First-principles data

Formula  Space group  System  Functional  Remark  Result  observed
Mg2NbRh5B2  P4/mbm  -  r2SCAN  -  Nb 4d orbital occupancy per atom 4.0; centroid of the occupied Nb 4d PDOS (E_F = 0) -3.42 eV; Rh 4d orbital occupancy per atom 8.3; centroid of the occupied Rh 4d PDOS (E_F = 0) -3.32 eV; B 2p orbital occupancy per atom 2.5; centroid of the occupied B 2p PDOS (E_F = 0) -4.84 eV  -
LiPbBi  P4/nmm, #129  -  PET-OMAD-S+D3(BJ) (machine-learned potential)  -  V/N 24.8 Å^3/atom  -
Ba6SeS3Br2  C2/m, #12  -  r2SCAN+rVV10  -  λ_dip (reflectance) 650 nm; reflectivity at the dip wavelength 1 %  -
galena (PbS)  Fm-3m, #225  -  optB88-vdW  -  K_0 56 GPa  bulk modulus = 58.6 GPa (galena, single crystal, 298 K, adiabatic)
Li2CuSn2  I41/amd, #141  -  r2SCAN  -  mean imaginary part of the interband dielectric function from 800 to 2500 nm 18  -
Ba2ZnAs2 (110) on top of trigonal La2O3 (0001)  -  -  r2SCAN+rVV10  -  separation work 0.508 J/m^2; minimum atom–atom distance between film and substrate 2.71 angstrom; interface dipole barrier -0.210 eV  -
CdSc3N  Pm-3m, #221  -  r2SCAN  -  formation enthalpy -1.14 eV per atom  -
Ag2CdGeTe2Se2  Fmm2, #42  hole transport  r2SCAN + SOC  The undoped crystal's own electrons and holes change the coefficient by 10 μV/K or more up to 10¹⁹ per cm³ at 300 K, up to 10²⁰ at 600 K and up to 10²⁰ at 900 K, and the second set's often at heavier doping and lower temperature too. Those values, of which some even have their sign reversed, hang on the gap, and on giving electrons and holes the same relaxation time. r2SCAN usually makes a gap too narrow. HSE06 gives these bands a gap of 0.41 eV  Seebeck coefficient S at T = 900 K and doping concentration 1e+18 cm⁻³ -36 uV/K; Seebeck coefficient S at T = 900 K and doping concentration 1e+19 cm⁻³ 4 uV/K; Seebeck coefficient S at T = 900 K and doping concentration 1e+20 cm⁻³ 209 uV/K; Seebeck coefficient S at T = 900 K and doping concentration 1e+21 cm⁻³ 117 uV/K  -
Ba2OF2  Ibam, #72  -  r2SCAN  -  Ba-site V_zz 17.9 ×10²¹ V/m²; EFG asymmetry (Ba) 0.04; Ba quadrupolar coupling constant C_Q (absolute value) 102 MHz; highest NQR transition frequency for Ba 51.0 MHz; O-site V_zz 1.77 ×10²¹ V/m²; EFG asymmetry (O) 0.29  -
Ca2MgPd3As4  P-4m2, #115  -  r2SCAN  -  Ca-site V_zz 1.20 ×10²¹ V/m²; EFG asymmetry (Ca) 0.03; Ca quadrupolar coupling constant C_Q (absolute value) 1.18 MHz; highest NQR transition frequency for Ca 0.253 MHz; Mg-site V_zz -0.06 ×10²¹ V/m²; EFG asymmetry (Mg) 0.00  -
Zr3NiIrPdAl3  P-6, #174  -  r2SCAN  -  K_0 155 GPa  -
NaTaOCl4  C2, #5  -  HSE06  -  calculated energy gap 4.04 eV  -
LaRhPtGe2  P4/nmm  -  r2SCAN  -  mean imaginary part of the interband dielectric function from 800 to 2500 nm 35  -
rhombohedral MoS2  -  molybdenum-on-sulfur antisite defect, site 3a at 0 0 0.25, in the growth that favours it most  r2SCAN+rVV10 with HSE06 band edges  -  midgap formation energy 3.22 eV  -
Cs2NaErCl6  Fm-3m  holes  r2SCAN + SOC  -  peak relaxation-time-normalized power factor at room temperature 25 ×10¹⁰ W/(m K² s); peak relaxation-time-normalized power factor at 600 K 37 ×10¹⁰ W/(m K² s); peak relaxation-time-normalized power factor at 900 K 42 ×10¹⁰ W/(m K² s)  -
Ti2N2O  P-3m1, #164  -  PBEsol  -  formation enthalpy -1.83 eV per atom  -
SrAlO2F  Cc, #9  -  r2SCAN  -  volumetric mass density 3.48 g/cm3; energy above the lowest-energy combination of other phases 143 meV per atom; cohesive energy (E_coh) 5.86 eV per atom  -
Pb4Al2O7  P-3, #147  -  HSE06  -  calculated minimum direct energy gap 3.57 eV  -
LiMn(CO3)2  P-1  -  r2SCAN+U  -  Mn quadrupolar coupling constant C_Q (absolute value) 33.5 MHz; highest NQR transition frequency for Mn 10.0 MHz; C-site V_zz 2.88 ×10²¹ V/m²; EFG asymmetry (C) 0.31  -
LiZn2GeO3N  Pmn21, #31  -  HSE06  -  calculated minimum direct energy gap 3.44 eV; volumetric mass density 4.89 g/cm3; energy above the lowest-energy combination of other phases 65 meV per atom  -
Ba2GeTe2Se2  P21/m, #11  -  r2SCAN+rVV10  -  G 15 GPa; Young's modulus of elasticity 38 GPa  -
full-Heusler Ru2TiGe  -  -  r2SCAN+rVV10  -  volumetric mass density 9.81 g/cm3; energy above the lowest-energy combination of other phases -217 meV per atom; cohesive energy (E_coh) 6.37 eV per atom  -
La3Mn2Sb3O14  R-3m  -  r2SCAN+U  -  effective density of states at the valence band edge at room temperature 5.8e+20 per cm³; energy separation to the next valence band of the same spin 0.00 eV; ΔE to VB top of opposite spin 0.70 eV  -
Rb4AcU3Te8  R-3m, #166  -  r2SCAN+rVV10  -  calculated energy gap 0.36 eV  -
MgCdSe2  P3m1, #156  -  r2SCAN+rVV10 shifted to the HSE06 gap  -  calculated E_onset − E_g 0.04 eV; absorption threshold for vertical transitions at α = 10 μm⁻¹ 3.58 eV; linear absorption coefficient (direct transitions, 589 nm) 0.00 per μm; ideal PCE at 0.5 μm absorber thickness (direct transitions only) 14.0 %  -
CaRuRhSi2  I-4m2, #119  -  r2SCAN  -  mean imaginary part of the interband dielectric function from 800 to 2500 nm 19  -
CaGeO3 perovskite  Pnma, #62  conduction electrons  r2SCAN + SOC  -  Seebeck coefficient S at T = 900 K and doping concentration 1e+18 cm⁻³ -549 uV/K; Seebeck coefficient S at T = 900 K and doping concentration 1e+19 cm⁻³ -352 uV/K; Seebeck coefficient S at T = 900 K and doping concentration 1e+20 cm⁻³ -168 uV/K  -
AcFeIO6  P312, #149  -  r2SCAN shifted to the HSE06 gap  -  real part of the refractive index at 589 nm with the electric field perpendicular to c 0.56; n (E ∥ c, λ = 589 nm) 1.94  -
NbIrZn  P-62m, #189  -  vdW-DF-C09  doubtful: it includes the strain energy of another functional's geometry  formation enthalpy -0.41 eV per atom  -
Ti2V2Mn  I4/mmm, #139  -  r2SCAN  -  elastic constant C11 191 GPa; elastic constant C12 66.0 GPa; elastic constant C13 76.0 GPa; elastic constant C33 153 GPa; elastic constant C44 44.4 GPa; elastic constant C66 51.0 GPa  -
Ti2ZnIn  P4/mmm, #123  -  r2SCAN  -  mean imaginary part of the interband dielectric function from 800 to 2500 nm 27  -
Na4Np3ZrS8  R-3m, #166  -  HSE06  -  calculated energy gap 0.00 eV  -